With HSE06 hybrid DFT, we obtain for a complex of a C self-interstitial and a vanadium atom occupying a Si lattice site in 4H-SiC an ε(+3/+2) − E_v of 0.33 eV, an E_c − ε(+3/+2) of 2.81 eV, an ε(+2/+1) − E_v of 0.84 eV, an E_c − ε(+2/+1) of 2.30 eV, an ε(+1/0) − E_v of 1.24 eV and an E_c − ε(+1/0) of 1.90 eV. With HSE06 hybrid DFT, we obtain for a Ce(C) center in cubic diamond (C) an ε(+2/+1) − E_v of 0.70 eV, an E_c − ε(+2/+1) of 4.61 eV, an ε(+1/0) − E_v of 1.39 eV, an E_c − ε(+1/0) of 3.92 eV, an ε(0/−1) − E_v of 4.82 eV and an E_c − ε(0/−1) of 0.48 eV. With r2SCAN with HSE06 band edges, we obtain for a La(Ba) center in palmierite-type Ba3V2O8 (multiplicity 6, Wyckoff letter c, fractional position 0, 0, 0.21) (remark: further charges may be stable) an ε(+1/0) − E_v of 4.20 eV and an E_c − ε(+1/0) of 1.18 eV. With DD-RSH-CAM, we obtain for a Fe(Li) center in Li1 N3 Si2 in No. 36 an ε(+2/+1) − E_v of 1.51 eV, an E_c − ε(+2/+1) of 6.14 eV, an ε(+1/0) − E_v of 5.41 eV, an E_c − ε(+1/0) of 2.25 eV, an ε(0/−1) − E_v of 6.52 eV and an E_c − ε(0/−1) of 1.14 eV. Calculations on a N(Se) center in Mg2 S1 Se2 Zn1 in No. 36 with DD-RSH-CAM (remark: further charges may be stable) yield an ε(+1/0) − E_v of 0.37 eV, an E_c − ε(+1/0) of 4.02 eV, an ε(0/−1) − E_v of 1.26 eV and an E_c − ε(0/−1) of 3.13 eV. Calculations on a H(i) center in O24 Ti7 Zr5 in No. 7 with r2SCAN with HSE06 band edges (remark: further charges may be stable) yield an ε(+1/−1) − E_v of 4.03 eV and an E_c − ε(+1/−1) of 0.81 eV. With r2SCAN+rVV10 with HSE06 band edges, we obtain for a C(P) center in Ga1 In7 P8 in No. 216 (reduced coordinates (0.88, 0.88, 0.88), position 16e) an ε(0/−1) − E_v of 0.05 eV and an E_c − ε(0/−1) of 1.36 eV. Calculations on a Cl(O) center in cristobalite-type BPO4 in No. 82 with DD-RSH-CAM yield an ε(+1/−1) − E_v of 7.55 eV and an E_c − ε(+1/−1) of 4.87 eV. Calculations on Si vacancy in Li2MgSi in P-43m with HSE06 hybrid DFT (remark: further charges may be stable) yield an ε(+2/+1) − E_v of 0.42 eV, an E_c − ε(+2/+1) of 0.07 eV, an ε(+1/0) − E_v of 0.48 eV and an E_c − ε(+1/0) of 0.02 eV. Calculations on a Sb(Ge) center in Ge1 N6 Sr7 in No. 60 with DD-RSH-CAM yield an ε(+1/0) − E_v of 2.50 eV and an E_c − ε(+1/0) of 0.01 eV. With HSE06 hybrid DFT, we obtain for a V(Ge) center in Al2 Ge1 Se1 in No. 122 (remark: further charges may be stable) an ε(+2/0) − E_v of 0.33 eV, an E_c − ε(+2/0) of 1.48 eV, an ε(0/−2) − E_v of 1.16 eV and an E_c − ε(0/−2) of 0.65 eV. With r2SCAN with HSE06 band edges, we obtain for a K(Ra) center in B5 I1 O9 Ra2 in No. 34 (multiplicity 4, Wyckoff letter c, fractional position 0.22, 0.55, 0.15) (remark: further charges may be stable) an ε(0/−1) − E_v of 1.40 eV and an E_c − ε(0/−1) of 3.95 eV. Calculations on a V(B) center in B2 Ba1 Se4 in No. 66 with r2SCAN+rVV10 with HSE06 band edges yield an ε(−1/−2) − E_v of 1.67 eV, an E_c − ε(−1/−2) of 0.87 eV, an ε(−2/−3) − E_v of 2.07 eV and an E_c − ε(−2/−3) of 0.47 eV. With DD-RSH-CAM, we obtain for a K(i) center in K1 O3 P1 in No. 14 (remark: further charges may be stable) an ε(+1/0) − E_v of 8.84 eV and an E_c − ε(+1/0) of 1.54 eV. With HSE06 hybrid DFT, we obtain for Si on V's site in alpha-Mg2V2O7 in P21/c (site 4e at 0.19 0.02 0.81) (remark: further charges may be stable) an ε(0/−1) − E_v of 1.25 eV and an E_c − ε(0/−1) of 3.54 eV. Calculations on a N(S) center in I-Cu2WS4 with r2SCAN+rVV10 with HSE06 band edges yield an ε(0/−1) − E_v of 0.98 eV and an E_c − ε(0/−1) of 1.35 eV. Calculations on a Br(Te) center in In1 Si1 Te3 in No. 162 with DD-RSH-CAM (remark: further charges may be stable) yield an ε(+1/0) − E_v of 1.03 eV and an E_c − ε(+1/0) of 0.02 eV. With r2SCAN meta-GGA, we obtain for an Ag(Zr) center in amorphous ZrO2 (average over sites) (remark: the same calculation in HSE06 failed its lab check; a learned potential made the glass) an ε(0/−1) − E_v of 0.32 eV, an ε(−1/−2) − E_v of 1.32 eV and an ε(−2/−3) − E_v of 1.74 eV. Calculations on a V(As) center in As2 Zn1 in No. 14 (reduced coordinates (0.39, 0.58, 0.72), position 4e) with DD-RSH-CAM (remark: further charges may be stable) yield an ε(+1/0) − E_v of 0.47 eV and an E_c − ε(+1/0) of 0.46 eV. Calculations on a F(Se) center in As1 Hg1 In1 Se1 in No. 160 with r2SCAN+rVV10 with HSE06 band edges yield an ε(+1/0) − E_v of 0.20 eV and an E_c − ε(+1/0) of 0.00 eV. Calculations on F vacancy in RhSF in P3m1 with HSE06 hybrid DFT yield an ε(0/−1) − E_v of 1.38 eV and an E_c − ε(0/−1) of 0.67 eV. With r2SCAN+rVV10 with HSE06 band edges, we obtain for Te vacancy in Cd3TeS2 in Fdd2 (remark: further charges may be stable) an ε(+2/0) − E_v of 0.86 eV and an E_c − ε(+2/0) of 0.81 eV. Calculations on Sb on W's site in WO3 in P-421m with r2SCAN with HSE06 band edges (remark: The perfect crystal gains by a distortion that a defect or a carrier set off in another calculation, so it is probably unstable at 0 K, and these numbers are for the undistorted form) yield an ε(0/−1) − E_v of 0.70 eV and an E_c − ε(0/−1) of 1.78 eV. With HSE06 hybrid DFT, we obtain for the Ti(Mo)–P(S) pair in molybdenite (MoS2) in No. 194 (remark: at or just beyond a band edge in HSE06) an ε(0/−1) − E_v of -0.03 eV and an E_c − ε(0/−1) of 1.47 eV.